Calculated properties

At the r2SCAN+rVV10 level, MoSSe on In2Se3-oct shows a binding energy per unit area of 15.5 meV/Å^2, an interlayer distance of 3.49 angstrom and an interfacial dipole step ΔV of -0.234 eV.

According to r2SCAN, the (10$\bar{1}$1) surface plane of PdCo$_3$ [P6$_3$/mmc] has a surface formation energy of 2.26 J/m2.

At the r2SCAN level, BeGeN2 [I-42d] shows an atomic volume of 9.2 Å³/atom.

According to HSE06 with spin–orbit coupling, SnInAuSe$_3$ [Cmcm] has an intrinsic S at T = 300 K (DOS scattering model) of 349 μV K⁻¹, an intrinsic S at T = 600 K (DOS scattering model) of 190 μV K⁻¹ and an intrinsic S at T = 900 K (DOS scattering model) of 160 μV K⁻¹.

At the r2SCAN level, the (10-1) surface of SrRuF6 [P-1] (ending in F over F and F) shows an occupied surface-state energy relative to the VBM of 0.22 eV and a directionally averaged tensile surface stress of 0.7 N/m.

At the r2SCAN shifted to the HSE06 gap level, Li5MnH8 [Cmmm] shows a refractive index for 589 nm light polarised parallel to the a-axis of 1.80, a real part of the refractive index for E ∥ b at 589 nm of 1.80 and a refractive index along the c axis at 589 nm of 1.85.

At the r2SCAN level, Au$_3$MoV$_{12}$ [Pmmm] shows a DOS at the Fermi level of 1.09 per eV per atom.

According to r2SCAN, Lu$_4$CO$_3$ [Cmmm] ((001) plane strained biaxially by -1.5%) has an atomic volume of 13.1 Å³/atom.

At the r2SCAN level, magnesium ferrite (MgFe$_2$O$_4$) [C2/m] shows an average spin moment per Fe atom including induced moments of 4.86 μ_B.

At the PET-MAD, harmonic, on a structure that the potential relaxed and DFT didn't level, In$_4$NiC$_2$ [P$\bar{3}$] shows a MLIP-predicted lowest ω$_{opt}$(Γ) (< 0 if imaginary) of 6 cm^-1, a maximum phonon frequency at Γ from a machine-learned interatomic potential (no NAC) of 1491 cm^-1, a lowest vibrational wavenumber among modes that double the unit cell (machine-learned force field, negative when imaginary) of -24 cm^-1, a MLIP minimum phonon frequency ω$_{min}$ (negative if imaginary, otherwise 0) of -24 cm^-1 and a phonon ω$_{max}$ (MLIP) of 1523 cm^-1.

According to r2SCAN, Zn$_3$Rh$_3$Sb [R$\bar{3}$m] has a L* (CIELAB colour) of 82, a CIE 1976 a* coordinate of -1, a yellowness (b*) of 6 and a CIELAB chroma C* of 6.

At the r2SCAN+rVV10 with HSE06 band edges level, silicon carbide (110) [F$\bar{4}$3m]/tetragonal copper gallium sulfide (110) shows a valence-band offset (film minus the substrate) of -0.37 eV and a conduction-band offset (film minus the substrate) of -0.33 eV.

At the r2SCAN with spin–orbit coupling level, Sc$_2$Pd$_2$O$_7$ [Fd$\bar{3}$m] shows an intrinsic S at T = 900 K (DOS scattering model) of -948 μV K⁻¹.

According to HSE06, Fe$_2$Cs$_4$S$_5$ [P$\bar{1}$] has an ion-clamped dielectric constant of 4.05, an index of refraction (n) of 2.01, a refractive index anisotropy (Δn) of 0.281, a reflectance R (hν < E$_g$) of 0.113 and an α$_e$ of 41.4 Å³ per formula unit.

At the HSE06 level, KTl2Sb [Cmcm] shows a calculated band-gap energy (incl. SOC) of 0.00 eV.

According to r2SCAN+rVV10 with HSE06 band edges, cubic gallium nitride (110)/cubic Cu$_3$VS$_4$(110) has a valence-band offset (film minus the substrate) of -1.05 eV and a conduction-band offset (film minus the substrate) of -0.04 eV.